Calculated properties

Ga5P3Se3 in Pmm2
functional: GLLB-SC
calculated band gap E_g: 1.63 eV

YRu2Al2B in No. 123
functional: r²SCAN
d_NN(Ru–B): 2.09 Å
d_NN(Ru–Al): 2.52 Å
d_NN(Y–B): 2.72 Å

monoclinic Y2O3, electron transport
functional: HSE06 + SOC
thermopower at 300 K for a doping level of 1e+18 cm⁻³: -506 μV/K
thermopower at 300 K for a doping level of 1e+19 cm⁻³: -311 μV/K
thermopower at 300 K for a doping level of 1e+20 cm⁻³: -135 μV/K
thermopower at 300 K for a doping level of 1e+21 cm⁻³: -42 μV/K

Rb2KWS4 in No. 82
functional: HSE06
calculated band gap E_g: 0.84 eV

SrGd2PtO5 in No. 127
functional: r²SCAN
abs(m_spin) on Gd (SOC): 6.80 μB

ordered YMg0.75Cd0.25 in No. 123
functional: r²SCAN
root-mean-square Fermi velocity: 3.68 ×10⁵ m/s
ω_p,max: 3.52 eV

C16H15NO2S in No. 2
functional: r2SCAN+rVV10
conduction-band effective mass: 20.00 m_0

AgPt(SO4)2 in No. 12
functional: r²SCAN
C44: 27.8 GPa
C55: 11.2 GPa
C66: 16.0 GPa
C15: 10.4 GPa
C25: 11.9 GPa
C35: 13.2 GPa

SrBiRhO6 in No. 163
functional: r²SCAN
abs(m_spin) on Rh (SOC): 0.88 μB

CaNiRhAs2 in No. 129
functional: r²SCAN
width of the energy range where the principal components of Re ε differ in sign: 0.00 eV
absorptive part ε_2 of the interband dielectric function averaged from 800 to 2500 nm: 32

AlTiTaN4 in No. 10
functional: r²SCAN
density: 6.89 g/cm³
signed distance to the hull of all other phases (positive above): 393 meV atom⁻¹
cohesive energy of the solid: 6.18 eV atom⁻¹

Hf4TiMo in No. 38, pressurized to 2 GPa
functional: r²SCAN
longest Mo–neighbour distance in the first coordination sphere: 2.927 Å
ΔV/V: -1.603 %

Rb2HgSnBr6 in No. 148
functional: r2SCAN+rVV10 shifted to the HSE06 gap
long-wavelength refractive index: 2.34
ε_inf: 5.48
real part of the complex refractive index at 589 nm: 1.56
Δn(λ → ∞): 0.065
refractive-index anisotropy at 589 nm: 0.107
direct optical absorption onset E_onset at 1 μm⁻¹: 1.84 eV

Ba3CaSn3 in No. 63
functional: HSE06
calculated band-gap energy (incl. SOC): 0.00 eV

Rb2TlMn2F7 in No. 139
functional: r2SCAN+U
m* of holes parallel to the (001) plane: 28 m_0

Al2O3 in R3m
functional: r²SCAN
calculated band gap E_g: 5.06 eV
measured: Al2O3 (α (corundum), R-3c): band gap = 9.0 eV (approximate value)